tetragonal MnPd7Sb2As2 (I4/mmm) by r²SCAN → net magnetic moment 0.35 μB per atom
rhombohedral intermetallic CoNi2Cu (R3m) by r²SCAN → net magnetic moment 0.80 μB per atom
monoclinic CsRbMn2Br6 (cesium rubidium manganese bromide) (C2/c) by r²SCAN+U+rVV10 → net magnetic moment 0.00 μB per atom
orthorhombic Co2N (dicobalt nitride) (Pnnm) by r²SCAN → net magnetic moment 0.00 μB per atom
Pu(BH4)2 (R-3m) by r²SCAN → net magnetic moment 0.55 μB per atom
tetragonal Y5Al2Sb (yttrium aluminum antimonide) (I4/mcm) by r²SCAN → net magnetic moment 0.23 μB per atom
tetragonal BaZrO3 (barium zirconate) (I4/mcm) by HSE → net magnetic moment 0.00 μB per atom
L12 PdCu3 (Pm-3m) by r²SCAN → net magnetic moment 0.00 μB per atom
Al7O9 (P21/m) by r²SCAN → net magnetic moment 0.00 μB per atom
orthorhombic AgInS2 (silver indium sulfide) (Pnma) by r²SCAN → net magnetic moment 0.00 μB per atom
orthorhombic intermetallic HgZn2 (Cmcm) by r²SCAN+rVV10 → net magnetic moment 0.00 μB per atom
monoclinic Sr2Ti3O8 (strontium titanium oxide) (C2/m) by r²SCAN → net magnetic moment 0.00 μB per atom